Simulation summary

Within HSE06 hybrid DFT, Ta incorporated on the Hf site (Ta_Hf) in non-crystalline Hf2Si2N2O5 (remark: this method failed its lab check in oxides; a learned potential made the glass) is found to have a σ of ε(+1/0) − E_VBM over sites of 0.33 eV, a σ of ε(0/-1) − E_VBM over sites of 0.31 eV and a σ of ε(+1/-1) − E_VBM over sites of 0.26 eV.
cubic HfMo2 (Fd-3m) was studied in DFT (PBE), where its lattice parameter a equals 7.576 Å. Experiment gives it a = 7.555 Å (η, MgCu2 type).
monoclinic Mg7Zn5 (C2/m) was studied in r2SCAN meta-GGA, where its C11 equals 65.5 GPa, its C12 equals 41.0 GPa, its C13 equals 43.2 GPa, its C22 equals 103 GPa, its C23 equals 27.6 GPa and its C33 equals 87.6 GPa.
Within r2SCAN meta-GGA, Nb3Co5 (Cmmm) is found to have an interband part of Im ε(ω) at a photon energy of 3 eV of 27 and an interband part of Im ε(ω) at a photon energy of 5 eV of 11.